Computed values

r2SCAN+rVV10 predicts that BaZrZnAs3 [P21/m] has a mean Bader basin volume (Ba) of 27.4 Å³, a mean Bader basin volume (Zr) of 14.3 Å³, a mean Bader basin volume (Zn) of 14.4 Å³ and a mean Bader basin volume (As) of 31.4 Å³. r2SCAN+rVV10 gives Cd4 Te5 Zn1 [R3m, #160] a density of 5.75 g/cm³, an energy above competing phases of 14 meV/atom and a cohesive energy of 2.46 eV/atom. HSE06 gives B1 Ca8 O48 Ru8 Sr8 Y7 [P1, #1] a formation energy of -2.49 eV/atom. LDA gives Hg1 Pb1 S1 [P3m1, #156] a volume of 24.1 Å³/atom. BEEF-vdW gives O2 Sb2 Se1 [I4/mmm, #139] a lowest optical phonon at the zone centre (negative if imaginary) of -96.98 cm⁻¹. r2SCAN with HSE06 band edges gives O vacancy in La2MgGeO6 [R-3] (in the growth that favours it most) a formation energy with Fermi level at valence band top (charge +2) of -4.41 eV, a formation energy with Fermi level at valence band top (charge +1) of -1.04 eV, a formation energy with Fermi level at valence band top (charge 0) of 2.23 eV and a formation energy with Fermi level at valence band top (charge -1) of 7.71 eV. r²SCAN predicts that uranium oxysulphide [P2₁3, #198] has a cohesive energy of 6.55 eV/atom and a density of 8.48 g/cm³. Measurements on UOS (tetragonal, P4/nmm) find a density of 9.644 g/cm³. r²SCAN gives Ru5 Sc1 Zr4 [P4/mmm, #123] an absorption of a small sphere in water (400 to 700 nm) of 10 μm²/μm³ and an absorption of a small sphere in water (700 to 1350 nm) of 4.5 μm²/μm³. r²SCAN predicts that V2AuSn [I4/mmm] has a field gradient Vzz (V) of -1.15 ×10²¹ V/m², a field gradient's asymmetry (V) of 0.00, a quadrupole coupling size (V) of 1.45 MHz, a highest NQR line (V) of 0.311 MHz, a field gradient Vzz (Sn) of -15.1 ×10²¹ V/m² and a field gradient's asymmetry (Sn) of 0.00. HSE06 gives I2 O3 Si2 [C2, #5] a calculated band gap of 5.32 eV. r2SCAN+U gives Ce1 F6 Rb3 [Fm3̄m, #225] (remark: has imaginary modes) a most imaginary phonon frequency of -104 cm-1 and a highest phonon frequency of 483 cm-1. r2SCAN shifted to the HSE06 gap gives Fr2 H6 Pt1 [Fm3̄m, #225] an onset of direct absorption at 10 per μm of 5.34 eV, a direct absorption at 589 nm of 0.00 per μm and an efficiency of an ideal solar cell 0.5 μm thick by direct absorption of 0.0 %. r²SCAN gives In1 O4 Pa1 [I4₁/amd, #141] a net magnetic moment of 0.00 μB/atom. r²SCAN predicts that HfCr6Ge6 [Amm2] has a mean Bader basin volume (Hf) of 14.8 Å³, a mean Bader basin volume (Cr) of 11.5 Å³ and a mean Bader basin volume (Ge) of 18.4 Å³. PBEsol gives CuNiAl12 [R-3] a volume of 15.2 Å³/atom. r²SCAN predicts that Ag3 Al3 Ga1 [P6₃/m, #176] has a colour CIELAB (L*) of 91, a colour CIELAB (a*) of 0.00, a colour CIELAB (b*) of 1 and a colour CIELAB (C*) of 1.